Simulation summary

Q: What does r2SCAN+rVV10 give for tetragonal I6K2Pd [I4/mmm, no. 139]?
A: The mass density is 4.69 g/cm3 and the cohesive energy per atom is 2.49 eV/atom.

Task: estimate the r2SCAN result for tetragonal Li$_{5}$I$_{2}$Br$_{3}$ [I4/mmm].
Answer: mass density 3.71 g/cm3, energy relative to competing phases 29 meV/atom and cohesive energy per atom 3.01 eV/atom

Task: estimate the r2SCAN+U result for orthorhombic Bi$_{2}$VO$_{5}$ [Imm2].
Answer: mass density 7.89 g/cm3

Task: estimate the r2SCAN+rVV10 result for quaternary Heusler TiVCrAl.
Answer: mass density 4.98 g/cm3, energy relative to competing phases -42 meV/atom, cohesive energy per atom 4.60 eV/atom and DOS(E$_{F}$) 0.08 per eV per atom

Task: estimate the r2SCAN result for orthorhombic Cu$_{2}$OF$_{2}$ [Ibam].
Answer: mass density 5.47 g/cm3, energy relative to competing phases 16 meV/atom and cohesive energy per atom 3.88 eV/atom

Task: estimate the r2SCAN result for NaLiUO4 [Pmc21].
Answer: mass density 6.05 g/cm3, energy relative to competing phases 41 meV/atom and cohesive energy per atom 5.61 eV/atom

Task: estimate the r2SCAN result for cubic MgRuCuGa [F-43m].
Answer: mass density 7.80 g/cm3, cohesive energy per atom 3.84 eV/atom and DOS(E$_{F}$) 0.41 per eV per atom

Task: estimate the r2SCAN+rVV10 result for rhombohedral LiO$_{2}$ (lithium superoxide) [R-3m].
Answer: mass density 2.44 g/cm3, energy relative to competing phases 31 meV/atom, cohesive energy per atom 3.48 eV/atom and DOS(E$_{F}$) 0.26 per eV per atom

Task: estimate the r2SCAN result for tetragonal Mg$_{5}$HgGa$_{3}$Al [P4mm].
Answer: mass density 4.87 g/cm3, energy relative to competing phases 70 meV/atom, cohesive energy per atom 2.21 eV/atom and DOS(E$_{F}$) 0.33 per eV per atom

Q: What does r2SCAN+U give for rhombohedral AgVCl$_{3}$ [R-3]?
A: The mass density is 3.96 g/cm3.

Q: What does r2SCAN+rVV10 give for Sr3Mn4Hg2P6 [C2/m]?
A: The mass density is 5.44 g/cm3, the energy relative to competing phases is 33 meV/atom and the cohesive energy per atom is 3.64 eV/atom.

Task: estimate the r2SCAN result for tetragonal RbBe$_{4}$As$_{3}$ [P4/mmm].
Answer: mass density 3.99 g/cm3 and cohesive energy per atom 3.42 eV/atom